Simulation summary

We ran r²SCAN shifted to the HSE06 gap on orthorhombic CoSbP [Pbca, no. 61] and found that its long-wavelength refractive index is 4.80, its optical permittivity ε_opt is 23.0, its refractive index at a wavelength of 589 nm is 5.58, its long-wavelength birefringence is 0.151, its birefringence (λ = 589 nm) is 0.822 and its direct absorption edge (α = 1 μm⁻¹) is 1.22 eV.

We ran r²SCAN shifted to the HSE06 gap on monoclinic KTlCO₃ [C2/c, no. 15] and found that its long-wavelength refractive index is 1.81, its optical permittivity ε_opt is 3.28, its refractive index at a wavelength of 589 nm is 1.85, its long-wavelength birefringence is 0.166, its birefringence (λ = 589 nm) is 0.180 and its Abbe number is 29.

We ran r²SCAN shifted to the HSE06 gap on cubic RbAmO₃ [Pm3̄m, no. 221] and found that its long-wavelength refractive index is 2.41, its optical permittivity ε_opt is 5.82, its refractive index at a wavelength of 589 nm is 2.66, its direct absorption edge (α = 1 μm⁻¹) is 2.51 eV, its theoretical offset of the absorption onset above the band gap is 0.11 eV and its direct absorption edge (α = 10 μm⁻¹) is 2.66 eV.

We ran r²SCAN shifted to the HSE06 gap on orthorhombic Na₂PtO₃ [Fddd, no. 70] and found that its long-wavelength refractive index is 2.19, its optical permittivity ε_opt is 4.77, its refractive index at a wavelength of 589 nm is 2.28, its long-wavelength birefringence is 0.136, its birefringence (λ = 589 nm) is 0.160 and its Abbe number is 16.

We ran r²SCAN shifted to the HSE06 gap on orthorhombic MgCdO₂ [Pmmn, no. 59] and found that its long-wavelength refractive index is 1.99, its optical permittivity ε_opt is 3.94, its refractive index at a wavelength of 589 nm is 2.05, its long-wavelength birefringence is 0.074, its birefringence (λ = 589 nm) is 0.087 and its direct absorption edge (α = 1 μm⁻¹) is 3.37 eV.

We ran r²SCAN+rVV10 shifted to the HSE06 gap on C2H8N4O6Zn [P-1] and found that its long-wavelength refractive index is 1.60, its optical permittivity ε_opt is 2.57, its refractive index at a wavelength of 589 nm is 1.62, its long-wavelength birefringence is 0.224, its birefringence (λ = 589 nm) is 0.236 and its Abbe number is 50.

When orthorhombic CsGd₂Ag₃Se₅ [Cmcm, no. 63] is calculated with r²SCAN+rVV10 shifted to the HSE06 gap, the long-wavelength refractive index is 2.64, the optical permittivity ε_opt is 6.96, the refractive index at a wavelength of 589 nm is 2.96, the long-wavelength birefringence is 0.102, the birefringence (λ = 589 nm) is 0.146 and the direct absorption edge (α = 1 μm⁻¹) is 2.31 eV.

We ran r²SCAN+rVV10 shifted to the HSE06 gap on orthorhombic Ba₂BeAs₂ [Ibam, no. 72] and found that its long-wavelength refractive index is 2.99, its optical permittivity ε_opt is 8.94, its refractive index at a wavelength of 589 nm is 3.57, its long-wavelength birefringence is 0.266, its birefringence (λ = 589 nm) is 0.151 and its direct absorption edge (α = 1 μm⁻¹) is 1.17 eV.

When BaTmFe4O7 [P21] is calculated with r²SCAN+U shifted to the HSE06 gap, the long-wavelength refractive index is 2.07, the optical permittivity ε_opt is 4.30, the refractive index at a wavelength of 589 nm is 2.25, the long-wavelength birefringence is 0.046, the birefringence (λ = 589 nm) is 0.152 and the direct absorption edge (α = 1 μm⁻¹) is 2.33 eV.

We ran r²SCAN+rVV10 shifted to the HSE06 gap on CsCuScBr6 [P1] and found that its long-wavelength refractive index is 2.00, its optical permittivity ε_opt is 4.00, its refractive index at a wavelength of 589 nm is 2.52, its long-wavelength birefringence is 0.164, its birefringence (λ = 589 nm) is 0.662 and its direct absorption edge (α = 1 μm⁻¹) is 2.06 eV.

We ran r²SCAN+U+rVV10 shifted to the HSE06 gap on hexagonal Rb₃Mo₂Br₉ [P6₃/mmc, no. 194] and found that its long-wavelength refractive index is 1.94, its optical permittivity ε_opt is 3.76, its refractive index at a wavelength of 589 nm is 2.01, its long-wavelength birefringence is 0.019, its birefringence (λ = 589 nm) is 0.023 and its Abbe number is 18.

We ran r²SCAN+rVV10 shifted to the HSE06 gap on C4H20FO4P [I41/a] and found that its long-wavelength refractive index is 1.53, its optical permittivity ε_opt is 2.34, its refractive index at a wavelength of 589 nm is 1.54, its long-wavelength birefringence is 0.005, its birefringence (λ = 589 nm) is 0.005 and its Abbe number is 76.